DFT results

C9H21O4P (space group P63)
functional: r²SCAN+rVV10
field gradient Vzz (P): 2.60 ×10²¹ V/m²
field gradient's asymmetry (P): 0.00

LaCo$_2$Ge (space group P6$_3$/mmc)
functional: r2SCAN
field gradient Vzz (La): -14.6 ×10²¹ V/m²
field gradient's asymmetry (La): 0.00
quadrupole coupling size (La): 72.7 MHz
highest NQR line (La): 15.6 MHz
field gradient Vzz (Co): 6.45 ×10²¹ V/m²
field gradient's asymmetry (Co): 0.00

NiRhCu4 (space group P4/mmm)
functional: r2SCAN
field gradient Vzz (Ni): -0.75 ×10²¹ V/m²
field gradient's asymmetry (Ni): 0.00
quadrupole coupling size (Ni): 2.95 MHz
highest NQR line (Ni): 1.47 MHz
field gradient Vzz (Rh): -3.44 ×10²¹ V/m²
field gradient's asymmetry (Rh): 0.00

ZrPt2Au (space group I-4m2)
functional: r2SCAN
field gradient Vzz (Zr): -1.16 ×10²¹ V/m²
field gradient's asymmetry (Zr): 0.00
quadrupole coupling size (Zr): 4.95 MHz
highest NQR line (Zr): 1.48 MHz

LaHfNbIr$_2$ (space group I$\bar{4}$m2)
functional: r2SCAN
field gradient Vzz (La): 7.66 ×10²¹ V/m²
field gradient's asymmetry (La): 0.00
quadrupole coupling size (La): 38.1 MHz
highest NQR line (La): 8.17 MHz
field gradient's asymmetry (Hf): 0.00

Zr$_2$Rh$_3$Cd (space group P$\bar{3}$m1)
functional: r2SCAN
field gradient Vzz (Zr): 2.94 ×10²¹ V/m²
field gradient's asymmetry (Zr): 0.00
quadrupole coupling size (Zr): 12.5 MHz
highest NQR line (Zr): 3.75 MHz
field gradient Vzz (Cd): -3.84 ×10²¹ V/m²
field gradient's asymmetry (Cd): 0.00

YZnInTe$_3$ (space group Pnma)
functional: r²SCAN+rVV10
field gradient Vzz (In): -1.68 ×10²¹ V/m²
field gradient's asymmetry (In): 0.61
quadrupole coupling size (In): 31.3 MHz
highest NQR line (In): 5.05 MHz

LaFe$_9$Al$_4$ (space group I4/mcm)
functional: r2SCAN
field gradient Vzz (La): -7.13 ×10²¹ V/m²
field gradient's asymmetry (La): 0.00
quadrupole coupling size (La): 35.5 MHz
highest NQR line (La): 7.61 MHz
field gradient Vzz (Al): -1.79 ×10²¹ V/m²
field gradient's asymmetry (Al): 0.09

Hf2RhAl3 (space group R-3m)
functional: r2SCAN
field gradient Vzz (Al): -1.38 ×10²¹ V/m²
field gradient's asymmetry (Al): 0.27
quadrupole coupling size (Al): 4.88 MHz
highest NQR line (Al): 1.44 MHz

K$_2$AgYbCl$_6$ (space group R$\bar{3}$m)
functional: r²SCAN+rVV10
field gradient Vzz (K): -0.057 ×10²¹ V/m²
field gradient's asymmetry (K): 0.00
quadrupole coupling size (K): 0.084 MHz
highest NQR line (K): 0.042 MHz
field gradient Vzz (Ag): -0.56 ×10²¹ V/m²
field gradient's asymmetry (Ag): 0.00

Ba$_2$PdPuO$_6$ (space group R$\bar{3}$)
functional: r²SCAN+U
field gradient Vzz (Ba): 1.08 ×10²¹ V/m²
field gradient's asymmetry (Ba): 0.01
quadrupole coupling size (Ba): 6.19 MHz
highest NQR line (Ba): 3.09 MHz
field gradient Vzz (O): 10.5 ×10²¹ V/m²
field gradient's asymmetry (O): 0.08

Zr$_3$TaSe$_8$ (space group R$\bar{3}$m)
functional: r²SCAN+rVV10
field gradient Vzz (Zr): -3.55 ×10²¹ V/m²
field gradient's asymmetry (Zr): 0.61
quadrupole coupling size (Zr): 15.1 MHz
highest NQR line (Zr): 4.26 MHz
field gradient Vzz (Ta): -12.2 ×10²¹ V/m²
field gradient's asymmetry (Ta): 0.00

MgCrF$_4$ (space group C2/c)
functional: r²SCAN+U
field gradient Vzz (Mg): -1.01 ×10²¹ V/m²
field gradient's asymmetry (Mg): 0.39
quadrupole coupling size (Mg): 4.86 MHz
highest NQR line (Mg): 1.42 MHz
field gradient Vzz (Cr): -1.92 ×10²¹ V/m²
field gradient's asymmetry (Cr): 0.83

TiMoPt2 (space group P4/mmm)
functional: r2SCAN
field gradient Vzz (Ti): 1.66 ×10²¹ V/m²
field gradient's asymmetry (Ti): 0.00
quadrupole coupling size (Ti): 9.91 MHz
highest NQR line (Ti): 2.12 MHz
field gradient's asymmetry (Mo): 0.00

tetragonal thulium digermanate
functional: r2SCAN
field gradient Vzz (Ge): -8.36 ×10²¹ V/m²
field gradient's asymmetry (Ge): 0.46
quadrupole coupling size (Ge): 39.6 MHz
highest NQR line (Ge): 6.49 MHz

Pa2I8Cl (space group C2/m)
functional: r²SCAN+rVV10
field gradient Vzz (Cl): 8.14 ×10²¹ V/m²
field gradient's asymmetry (Cl): 0.24
quadrupole coupling size (Cl): 16.1 MHz
highest NQR line (Cl): 8.12 MHz

ScNi$_3$ (space group Pm$\bar{3}$m)
functional: r2SCAN
field gradient Vzz (Sc): 0.00 ×10²¹ V/m²
field gradient Vzz (Ni): -1.55 ×10²¹ V/m²
field gradient's asymmetry (Ni): 0.00
quadrupole coupling size (Ni): 6.09 MHz
highest NQR line (Ni): 3.04 MHz

BaLaMgSbO$_6$ (space group F$\bar{4}$3m)
functional: r2SCAN
field gradient Vzz (Ba): 0.00 ×10²¹ V/m²
field gradient Vzz (La): 0.00 ×10²¹ V/m²
field gradient Vzz (Mg): 0.00 ×10²¹ V/m²
field gradient Vzz (Sb): 0.00 ×10²¹ V/m²
field gradient Vzz (O): 6.07 ×10²¹ V/m²
field gradient's asymmetry (O): 0.90

Ba$_2$SnTaO$_6$ (space group I4/m)
functional: r2SCAN
field gradient Vzz (Ba): -3.60 ×10²¹ V/m²
field gradient's asymmetry (Ba): 0.00
quadrupole coupling size (Ba): 20.5 MHz
highest NQR line (Ba): 10.3 MHz
field gradient Vzz (Sn): 0.42 ×10²¹ V/m²
field gradient's asymmetry (Sn): 0.00

In2PaNbO8 (space group Cmmm)
functional: r2SCAN
field gradient Vzz (Nb): 6.86 ×10²¹ V/m²
field gradient's asymmetry (Nb): 0.62
quadrupole coupling size (Nb): 53.0 MHz
highest NQR line (Nb): 8.56 MHz

YSc$_2$Ni (space group Immm)
functional: r2SCAN
field gradient Vzz (Y): -4.54 ×10²¹ V/m²
field gradient's asymmetry (Y): 0.75
field gradient Vzz (Sc): 3.27 ×10²¹ V/m²
field gradient's asymmetry (Sc): 0.17
quadrupole coupling size (Sc): 17.4 MHz
highest NQR line (Sc): 3.72 MHz

KMo2O2Cl6 (space group C2/m)
functional: r²SCAN+U+rVV10
field gradient Vzz (K): 0.59 ×10²¹ V/m²
field gradient's asymmetry (K): 0.62
quadrupole coupling size (K): 0.864 MHz
highest NQR line (K): 0.458 MHz
field gradient Vzz (Mo): -16.3 ×10²¹ V/m²
field gradient's asymmetry (Mo): 0.24

Ba$_2$AuAl$_4$Si$_3$ (space group P$\bar{4}$m2)
functional: r2SCAN
field gradient Vzz (Ba): 3.07 ×10²¹ V/m²
field gradient's asymmetry (Ba): 0.85
quadrupole coupling size (Ba): 17.5 MHz
highest NQR line (Ba): 9.78 MHz

KNaHgTe$_2$ (space group I$\bar{4}$m2)
functional: r²SCAN+rVV10
field gradient Vzz (K): 0.27 ×10²¹ V/m²
field gradient's asymmetry (K): 0.00
quadrupole coupling size (K): 0.396 MHz
highest NQR line (K): 0.198 MHz
field gradient Vzz (Na): -0.31 ×10²¹ V/m²
field gradient's asymmetry (Na): 0.00

YCoRh$_2$B (space group P4/mmm)
functional: r2SCAN
field gradient Vzz (Y): -1.34 ×10²¹ V/m²
field gradient's asymmetry (Y): 0.00
field gradient Vzz (Co): -7.41 ×10²¹ V/m²
field gradient's asymmetry (Co): 0.00
quadrupole coupling size (Co): 75.3 MHz
highest NQR line (Co): 16.1 MHz

Tl2CuNiF6 (space group P4/mmm)
functional: r²SCAN+U
field gradient Vzz (Tl): 2.80 ×10²¹ V/m²
field gradient's asymmetry (Tl): 0.00
field gradient Vzz (Cu): -30.1 ×10²¹ V/m²
field gradient's asymmetry (Cu): 0.00
quadrupole coupling size (Cu): 160 MHz
highest NQR line (Cu): 80.0 MHz

Sc$_2$CuIn (space group P4/mmm)
functional: r2SCAN
field gradient Vzz (Sc): 0.49 ×10²¹ V/m²
field gradient's asymmetry (Sc): 0.00
quadrupole coupling size (Sc): 2.61 MHz
highest NQR line (Sc): 0.560 MHz
field gradient Vzz (Cu): 2.08 ×10²¹ V/m²
field gradient's asymmetry (Cu): 0.00

La$_4$Ru$_2$Sn (space group Cc)
functional: r2SCAN
field gradient Vzz (Sn): -12.3 ×10²¹ V/m²
field gradient's asymmetry (Sn): 0.90

Cs2NaBiCl6 (space group R-3)
functional: r²SCAN+rVV10
field gradient Vzz (Cl): 8.74 ×10²¹ V/m²
field gradient's asymmetry (Cl): 0.01
quadrupole coupling size (Cl): 17.3 MHz
highest NQR line (Cl): 8.64 MHz

RaLa$_2$Cr$_2$TiO$_9$ (space group Cmmm)
functional: r²SCAN+U
field gradient Vzz (Cr): 0.85 ×10²¹ V/m²
field gradient's asymmetry (Cr): 0.44
quadrupole coupling size (Cr): 3.08 MHz
highest NQR line (Cr): 1.59 MHz
field gradient Vzz (Ti): -1.58 ×10²¹ V/m²
field gradient's asymmetry (Ti): 0.65

MnNi6Sn (space group P-6m2)
functional: r2SCAN
field gradient Vzz (Mn): 0.28 ×10²¹ V/m²
field gradient's asymmetry (Mn): 0.00
quadrupole coupling size (Mn): 2.23 MHz
highest NQR line (Mn): 0.669 MHz
field gradient Vzz (Sn): 0.59 ×10²¹ V/m²
field gradient's asymmetry (Sn): 0.00

ScHf$_4$Fe$_5$ (space group P4/mmm)
functional: r2SCAN
field gradient Vzz (Sc): -0.73 ×10²¹ V/m²
field gradient's asymmetry (Sc): 0.00
quadrupole coupling size (Sc): 3.86 MHz
highest NQR line (Sc): 0.828 MHz